Calculated properties

CrTeSe4 (P2/m) by r²SCAN+rVV10 -> total magnetic moment 2.17 μB/formula unit
SrBeGe (P63/mmc) by DFT-PBEsol -> total magnetic moment 0.00 μB/formula unit
LaAlN2 (I-42d) by DFT-HSE06 -> total magnetic moment 0.00 μB/formula unit
lanthanum gold oxide (LaAuO2) (R-3m) by DFT-r2SCAN -> total magnetic moment 0.00 μB/formula unit